First-principles data

Hf2(CN2)N2 [P-3m1], V on Hf's site; the study of a defect (r2SCAN, along one configuration coordinate); defect emission linewidth (FWHM) at T = 300 K: 0.60 eV; Huang-Rhys factor of the defect: 12.9
sulphuryl fluoride [#92], point defect P_S; the study of a defect (r2SCAN+rVV10, along one configuration coordinate); defect emission linewidth (FWHM) at T = 300 K: 0.74 eV; Huang-Rhys factor of the defect: 13.5
AlInP₂ [#115], point defect Ni_Al; the study of a defect (r2SCAN, along one configuration coordinate); defect emission linewidth (FWHM) at T = 300 K: 0.28 eV; Huang-Rhys factor of the defect: 7.3
Al₃GaN₄ [#6], point defect Zn_Ga; the study of a defect (r2SCAN, along one configuration coordinate); defect emission linewidth (FWHM) at T = 300 K: 0.42 eV; Huang-Rhys factor of the defect: 5.2
CdMgSe₂ [#115], point defect N_Se; the study of a defect (r2SCAN+rVV10, along one configuration coordinate); defect emission linewidth (FWHM) at T = 300 K: 0.32 eV; Huang-Rhys factor of the defect: 10.0